Calculated properties

1. Pb$_2$SCl$_2$ [P$\bar{3}$m1, #164]: r2SCAN+rVV10 V$_{zz}$(Cl) -1.43 ×10²¹ V/m², η$_Q$(Cl) 0.00, magnitude of the Cl quadrupole coupling constant 2.82 MHz, highest-frequency Cl NQR line 1.41 MHz
2. CuIn$_2$SbO$_6$ [R3, #146]: DFT-r2SCAN NN Sb–O separation 1.97 Å, NN Cu–O separation 2.01 Å, NN In–O separation 2.14 Å
3. CuMn$_3$O$_4$ [Cmmm, #65]: r2SCAN+U G-modulus 52 GPa, tensile modulus 139 GPa
4. Sc$_4$C$_3$ [I$\bar{4}$3d, #220]: DFT-r2SCAN static dielectric constant ε$_0$ 52
5. Na$_3$TeF [Pm$\bar{3}$m, #221], +1% (001) biaxial strain: LMBJ directionally averaged hole effective mass (harmonic mean) 1.143 m0
6. Ba3Rh2Sn4 [C2/m]: DFT-r2SCAN 5p orbital population per Sn atom (occupied states) 3.2, Sn 5p-band center vs. E$_F$ (occupied states) -2.14 eV
7. PbGeSTe [Cm]: DFT-PBEsol average volume per atom 26 A^3/atom
8. Np$_2$Tc$_3$Ge$_4$ [P2$_1$/c, #14]: DFT-r2SCAN 6d orbital population per Np atom (occupied states) 2.6, Np 6d-band center vs. E$_F$ (occupied states) -3.25 eV, 5f orbital population per Np atom (occupied states) 4.1, Np 5f-band center vs. E$_F$ (occupied states) -0.95 eV, 4d orbital population per Tc atom (occupied states) 6.2, Tc 4d-band center vs. E$_F$ (occupied states) -2.33 eV
9. Ta$_3$MoN$_2$ [P$\bar{3}$m1, #164], ordered P$\bar{3}$m1 structure with 12% unlike-atom pairs: PET-OMAD-S (machine-learned potential) energy relative to the ordered P3m1 structure 3.899 meV/atom
10. K(110) deposited on Sn-terminated 211 MAX-structured Zr$_2$SnC(0001): r2SCAN+rVV10 work of separation W$_{sep}$ 1.27 J m⁻², adhesion energy W$_{ad}$ (capped at twice the metal's surface energy) 0.265 J m⁻², equilibrium wetting angle θ$_{eq}$ 0 deg, interlayer distance at the interface 2.85 Å
11. CsMoO$_2$(NO$_3$)$_3$ [C2, #5]: DFT-r2SCAN average partial charge on cesium by Bader partitioning 0.95 e, average partial charge on molybdenum by Bader partitioning 2.73 e, average partial charge on nitrogen by Bader partitioning 0.90 e, average partial charge on oxygen by Bader partitioning -0.58 e
12. Ba2Au2Ga [C2/m]: DFT-r2SCAN reflectance at 450 nm 44 %, reflectance at 550 nm 59 %, reflectance at 633 nm 62 %, reflectance at 650 nm 62 %